compound, symmetry, system, theory, "defect's acceptor level, above the valence-band top [eV]", "defect's deepest level, from the nearer band edge [eV]"
AlGa7As8, F-43m, Ni substituting for Ga, "r2SCAN, against HSE06's band edges", 0.45, 0.45